DFT results

VHf₃S₈ [No. 12] by r²SCAN+rVV10 => cell volume V (Z = 2) 524.4 Å³
Al₈P₄As₃Sb [No. 156] by GFN1-xTB (tight binding) => cell volume 349.8 Å³, number of atoms in the cell 16
Bi₄Ag₃Ba₂Li [No. 99] by DFT (r2SCAN) => unit cell volume (Z = 1) 290.0 Å³, volume per atom 29.00 Å³
HgCd₃Te₄ [No. 215] by MACE-MPA-0 (machine-learned potential) => unit-cell volume 294.9 Å³, number of formula units Z 1
Mg2Ge2PSb3 [C2] by DFT-PBEsol => cell volume V 455.9 Å³, number of formula units Z 2
AlTiHf₂ [No. 123] by DFT-PBEsol => volume of the unit cell 73.92 Å³, number of formula units Z 1, volume per atom 18.48 Å³
GaIn₄N₂Sb₃ [No. 160] by hybrid DFT (HSE06) => unit cell volume (hexagonal axes) 752.4 Å³, number of atoms in the cell 30
HgSnS₂ [No. 164] by TM => unit cell volume (4 atoms) 99.40 Å³
WMoIrCu [Pmmm] by DFT (LDA) => conventional cell volume 55.42 Å³, number of formula units Z 1
B2 ZnY [No. 221] by DFT (r2SCAN) => volume of the unit cell (2 atoms) 45.35 Å³, volume per atom 22.68 Å³
Hg₄CdZn₂STe₆ [No. 8] by PET-MAD-S 1.6 (machine-learned potential) => unit-cell volume 888.0 Å³, number of atoms in the cell 28, volume per atom 31.71 Å³
CaGeO3 perovskite [Pnma] by r²SCAN+D4 => unit-cell volume 205.8 Å³, number of formula units Z 4
TiHfSrBaO₆ [No. 216] by MACE-MPA-0+D3(BJ) (machine-learned potential) => unit cell volume 533.9 Å³, number of formula units Z 4
Rb7AsS2 [Cmcm] by HSE06+D3 => cell volume V (Z = 4) 1415 Å³
TiSbTe4 [P3] by r²SCAN+rVV10 => volume of the unit cell 2030 Å³, number of formula units Z 11
PbCsSb [No. 160] by DFT (LDA) => unit-cell volume (hexagonal axes) 361.8 Å³, number of atoms in the cell 9
Rh₄NiSi₂ [No. 166] by DFT (r2SCAN) => cell volume V (hexagonal axes, 21 atoms) 280.1 Å³
Al₃AsP₂ [No. 9] by r²SCAN+rVV10 => unit cell volume 506.6 Å³, number of atoms in the cell 24
zinc-blende GaSb [F-43m] by LAK => unit cell volume (8 atoms) 245.0 Å³
ReWCr10 [P-1] by HISS => unit cell volume 141.6 Å³, number of formula units Z 1, volume per atom 11.80 Å³
Sr3Lu4O9 [R3] by DFT (r2SCAN) => cell volume V (hexagonal axes) 735.3 Å³, number of atoms in the cell 48, volume per atom 15.32 Å³
CuCd2Sn3O6 [P4mm] by rev-vdW-DF2 => cell volume 199.8 Å³, number of atoms in the cell 12
Ca2MoO5 [P1] by hybrid DFT (HSE06) => unit-cell volume (Z = 4) 461.4 Å³, volume per atom 14.42 Å³
ordered ScW₀.₅Mo₀.₅ [No. 99] by MACE-MPA-0 (machine-learned potential) => volume of the unit cell 76.81 Å³, number of atoms in the cell 4
Pb2CdSnTe4 [P2/m] by SCAN => volume of the conventional unit cell 255.8 Å³, number of formula units Z 1, volume per atom 31.97 Å³
Ta₁₆CrAl₇O₄₈ [No. 65] by DFT (r2SCAN) => unit cell volume 1551 Å³, number of formula units Z 2, volume per atom 10.77 Å³
Y₂SiGeO₇ [No. 78] by DFT-PBEsol => unit cell volume 551.0 Å³, number of atoms in the cell 44
VNb₂Ti₂B₆ [No. 65] by DFT (r2SCAN) => unit cell volume 222.0 Å³, number of atoms in the cell 22
SnY₄La₄Ge₃N₂ [No. 38] by MACE-MPA-0 (machine-learned potential) => conventional cell volume 719.8 Å³, number of formula units Z 2
ThLi₂I₆ [No. 150] by r²SCAN+rVV10 => cell volume (Z = 3) 997.9 Å³
PbC₄O₄ [No. 140] by r²SCAN+rVV10 => cell volume V 447.8 Å³, number of atoms in the cell 36, volume per atom 12.44 Å³
ZnAg₂SiTe₄ [No. 82] by hybrid DFT (HSE06) => cell volume 482.0 Å³, number of formula units Z 2